First-principles data

Task: estimate the r2SCAN meta-GGA result for a random alloy of Cu2MgSiSe2.5S1.5 (Pmn21).
Answer: atomic volume 20.6 A^3/atom

Task: estimate the r2SCAN meta-GGA result for In2GaAlP4 (Cm) (-2.4% biaxial strain in the (100) plane).
Answer: frequency of the lowest Γ-point optical mode (negative values denote imaginary frequencies) 61.32 cm^-1, average ε∞ 8.837 and n_avg (long-wavelength limit, mean over directions) 2.973

Q: What does mBEEF give for Rb2CdO2 (I4/mmm)?
A: The calculated Eg (direct) is 2.161 eV.

Q: What does r2SCAN+U give for Co3B7O13Cl (R3c, no. 161)?
A: The average partial charge on cobalt by Bader partitioning is 1.44 e, the average partial charge on boron by Bader partitioning is 2.44 e, the average partial charge on oxygen by Bader partitioning is -1.59 e and the average partial charge on chlorine by Bader partitioning is -0.70 e.

Task: estimate the PBEsol+DMFT result for CuIrBa2O6 (I4/m, no. 87) (+3% biaxial strain in the (100) plane).
Answer: largest local d moment surviving at long times in the paramagnet 0.795 Bohr magnetons and largest equal-time local magnetic moment of any d shell 0.944 Bohr magnetons

Q: What does G0W0 from PBE give for AuTeI (P2_1/c, no. 14) (on the r2SCAN+rVV10 structure)?
A: The calculated minimum direct band gap is 1.45 eV.
Experimentally, it has an optical gap of 0.9 eV (approximate value, spectral reflectance).

Q: What does r2SCAN+rVV10 give for BiBa3O (Pm-3m, no. 221)?
A: The density is 6.67 g/cm^3, the signed distance to the hull of all other phases (positive above) is 25 meV per atom, the crystal binding energy relative to isolated atoms is 4.17 eV per atom and the DOS(EF) is 0.53 per eV per atom.

Q: What does r2SCAN + spin-orbit coupling give for Ca3IrC3N3 (P6_3/m, no. 176) (remark: The undoped crystal's own electrons and holes change the coefficient by 10 μV/K or more up to 10¹⁸ per cm³ at 600 K and up to 10¹⁹ at 900 K, and the second set's often at heavier doping and lower temperature too. Those values, of which some even have their sign reversed, hang on the gap, and on giving electrons and holes the same relaxation time. r2SCAN usually makes a gap too narrow. HSE06 gives these bands a gap of 1.43 eV)?
A: The S (undoped, 600 K) is -558 μV/K and the S (undoped, 900 K) is -418 μV/K.

Task: estimate the r2SCAN meta-GGA result for the (001) surface of RhMgSi (Pnma, no. 62).
Answer: surface energy γ 1.39 J/m2

Task: estimate the r2SCAN+U result for GaNi2AgF8 (Cmmm, no. 65).
Answer: elastic modulus c11 215 GPa, elastic modulus c12 32.6 GPa, elastic modulus c13 84.8 GPa, elastic modulus c22 184 GPa, elastic modulus c23 60.8 GPa and elastic modulus c33 181 GPa

Task: estimate the r2SCAN meta-GGA result for the (221) surface of Al3Ag (Pm-3m, no. 221).
Answer: surface energy γ 0.69 J/m2

Q: What does EAM (force field) give for Al7Ti (P2/m, no. 10)?
A: The frequency of the lowest Γ-point optical mode (negative values denote imaginary frequencies) is 73.34 cm^-1.